AsSbSe2Te (No. 10)
functional: PBE+D3(BJ)
volume of the conventional unit cell: 258.4 Å³
number of atoms in the cell: 10

Ru4Pt3 (No. 139)
functional: DFT-r2SCAN
cell volume V: 199.8 Å³
number of formula units Z: 2
volume per atom: 14.27 Å³

Au4Cu (I4/mmm)
functional: DFT-r2SCAN
cell volume: 163.4 Å³
number of atoms in the cell: 10

CaAg4P2 (No. 65)
functional: DFT-r2SCAN
conventional cell volume: 257.2 Å³
number of formula units Z: 2

Mo3IrO8 (P2/m)
functional: DFT-PBEsol
unit-cell volume: 132.8 Å³
number of formula units Z: 1

Y2Zr2O7 (No. 2)
functional: DFT-r2SCAN
unit cell volume: 584.3 Å³
number of formula units Z: 4

Sn4SbTe2 (R-3m)
functional: r2SCAN+rVV10
volume of the conventional unit cell (hexagonal axes): 626.6 Å³
number of formula units Z: 3

ScOBiS2 (No. 129)
functional: PBE+D3(BJ)-ATM
unit-cell volume: 198.7 Å³
number of formula units Z: 2

Al5GaP6 (P31m)
functional: r2SCAN+D3(BJ)-ATM
volume of the unit cell (Z = 1): 243.8 Å³

RuCo6Ni (P4/mmm)
functional: DFT-r2SCAN
unit cell volume (Z = 1): 90.66 Å³
volume per atom: 11.33 Å³

Li3V(HPO4)(PO4)(OH) (No. 12)
functional: r2SCAN+U
unit cell volume: 679.3 Å³
number of atoms in the cell: 68

AuIn2 (I4/mcm)
functional: DFT-PBEsol
unit cell volume: 260.2 Å³
number of atoms in the cell: 12